compound & symmetry & theory & energy above the hull (EAH) [meV atom⁻¹] & cohesive energy [eV per atom] & N(E_F) [per eV per atom] & unrenormalized Sommerfeld coefficient γ_0 [mJ/(mol K²)] & density [g/cm^3] & ΔH_f (incl. SOC) [eV per atom] \\
\hline
InBiO2 & R-3m & r²SCAN & 67 & 3.95 & 0.13 & 1.24 & 8.80 & -1.320 \\